Calculated properties

InTe (indium telluride) (P-6m2, hexagonal) was studied in r2SCAN+rVV10, where its unit cell volume (8 atoms) equals 286.2 Å³ and its volume per atom equals 35.78 Å³. intermetallic RhAg12Au7Zn8 (R3m, rhombohedral) was studied in r2SCAN meta-GGA, where its cell volume V (hexagonal axes, 84 atoms) equals 1376 Å³. Mg9Ge5 (R-3) was studied in r2SCAN meta-GGA, where its conventional cell volume (hexagonal axes) equals 1679 Å³, its number of atoms in the cell equals 84 and its volume per atom equals 19.99 Å³. antifluorite Li2Te (Fm-3m, cubic) was studied in GGA-PBE, where its unit cell volume (12 atoms) equals 276.8 Å³. Within SevenNet-0 (machine-learned potential), Ga5P4Bi (R3m, rhombohedral) is found to have a cell volume V (hexagonal axes) of 681.9 Å³, a number of atoms in the cell of 30 and a volume per atom of 22.73 Å³. Within DFT-LDA, intermetallic PdRhIn2 (Fm-3m, cubic) is found to have a conventional cell volume of 259.6 Å³ and a number of formula units Z of 4. Within GGA-PBEsol, Mn6Zn2CSe (P4/mmm) is found to have a cell volume (Z = 1) of 135.5 Å³ and a volume per atom of 13.55 Å³. 4H-SiC was studied in PET-OMat-S (machine-learned potential), where its cell volume V (8 atoms) equals 83.94 Å³. PbS (lead sulfide) (P63mc, hexagonal) was studied in r2SCAN+rVV10, where its unit cell volume equals 235.6 Å³ and its number of formula units Z equals 4. intermetallic NiCu3 (Pmmm, orthorhombic) was studied in r2SCAN meta-GGA, where its unit cell volume equals 44.52 Å³ and its number of atoms in the cell equals 4. Within r2SCAN meta-GGA, HfPtPdCu (I-4m2) is found to have a volume of the unit cell (8 atoms) of 122.9 Å³. Within r2SCAN+rVV10, C3H6CdO6 (C2/c, monoclinic) is found to have a conventional cell volume of 1234 Å³, a number of atoms in the cell of 128 and a volume per atom of 9.640 Å³.